First-principles data

[DFT (r2SCAN)] TmFe6Sn6 (space group P6/mmm): lightness in the CIE L*a*b* color space = 77, redness (a*) = 0.00, b* (CIELAB color) = 4, chroma C* = 4
[DFT (r2SCAN)] Nb5W4 (space group I4/mmm): lightness in the CIE L*a*b* color space = 80, redness (a*) = 1, b* (CIELAB color) = 2, chroma C* = 2
[r2SCAN+rVV10] TlPdSe (space group C2/m): lightness in the CIE L*a*b* color space = 76, redness (a*) = 0.00, b* (CIELAB color) = 2, chroma C* = 2
[DFT (r2SCAN)] YTiNi (space group P4/nmm): lightness in the CIE L*a*b* color space = 75, redness (a*) = 0.00, b* (CIELAB color) = 1, chroma C* = 1
[DFT (r2SCAN)] TiRh4Zn2Sn (space group P4/mmm): lightness in the CIE L*a*b* color space = 78, redness (a*) = -1, b* (CIELAB color) = -1, chroma C* = 1
[DFT (r2SCAN)] LaPdPtGa2 (space group P4/nmm): lightness in the CIE L*a*b* color space = 78, redness (a*) = 3, b* (CIELAB color) = 9, chroma C* = 10
[DFT (r2SCAN)] Ti2AgC (space group P6_3/mmc): lightness in the CIE L*a*b* color space = 72, redness (a*) = 2, b* (CIELAB color) = 3, chroma C* = 3
[DFT (r2SCAN)] Pd5PtAs (space group P4/mmm): lightness in the CIE L*a*b* color space = 81, redness (a*) = 2, b* (CIELAB color) = 3, chroma C* = 3
[DFT (r2SCAN)] ordered Hf0.7Zr0.3 (space group Immm): lightness in the CIE L*a*b* color space = 79, redness (a*) = 0.00, b* (CIELAB color) = 2, chroma C* = 2
[DFT (r2SCAN)] La2Ir3Ga5 (space group Ibam): lightness in the CIE L*a*b* color space = 73, redness (a*) = 1, b* (CIELAB color) = 4, chroma C* = 5
[DFT (r2SCAN)] Nb2VIr (space group P4_2/mmc): lightness in the CIE L*a*b* color space = 85, redness (a*) = -1, b* (CIELAB color) = 2, chroma C* = 2
[DFT (r2SCAN)] Sc4RhPd2 (space group R-3m): lightness in the CIE L*a*b* color space = 74, redness (a*) = -1, b* (CIELAB color) = 16, chroma C* = 16
[r2SCAN+rVV10] Y4BiSb2As (space group P2/m): lightness in the CIE L*a*b* color space = 68, redness (a*) = 1, b* (CIELAB color) = 1, chroma C* = 2
[DFT (r2SCAN)] Ag3Zn2Al (space group Cmmm): lightness in the CIE L*a*b* color space = 84, redness (a*) = -1, b* (CIELAB color) = -1, chroma C* = 2
[r2SCAN+rVV10] Gd2SbI2 (space group P-3m1): lightness in the CIE L*a*b* color space = 61, redness (a*) = 4, b* (CIELAB color) = 19, chroma C* = 20
[DFT (r2SCAN)] CaAg5Zn2 (space group Immm): lightness in the CIE L*a*b* color space = 93, redness (a*) = 0.00, b* (CIELAB color) = 4, chroma C* = 4
[DFT (r2SCAN)] ZrRuAl3 (space group Pm-3m): lightness in the CIE L*a*b* color space = 75, redness (a*) = 5, b* (CIELAB color) = -1, chroma C* = 5
[DFT (r2SCAN)] Zr2NiGe (space group P2_1/m): lightness in the CIE L*a*b* color space = 73, redness (a*) = 3, b* (CIELAB color) = 2, chroma C* = 4
[DFT (r2SCAN)] Ca3Rh2Ag (space group P4/mmm): lightness in the CIE L*a*b* color space = 84, redness (a*) = 1, b* (CIELAB color) = 6, chroma C* = 6
[DFT (r2SCAN)] Sm5Ge3C (space group P63/mcm): lightness in the CIE L*a*b* color space = 73, redness (a*) = -2, b* (CIELAB color) = 4, chroma C* = 4
[DFT (r2SCAN)] Sc5As4S (space group I4/m): lightness in the CIE L*a*b* color space = 68, redness (a*) = -1, b* (CIELAB color) = 0.00, chroma C* = 1
[DFT (r2SCAN)] Zr2GaSn (space group P2_1/m): lightness in the CIE L*a*b* color space = 74, redness (a*) = -2, b* (CIELAB color) = 5, chroma C* = 5
[DFT (r2SCAN)] Bi5Sb2O12 (space group C2/m): lightness in the CIE L*a*b* color space = 45, redness (a*) = 2, b* (CIELAB color) = -5, chroma C* = 5
[DFT (r2SCAN)] Ba2MgAg6Zn (space group C2/m): lightness in the CIE L*a*b* color space = 87, redness (a*) = -1, b* (CIELAB color) = 5, chroma C* = 5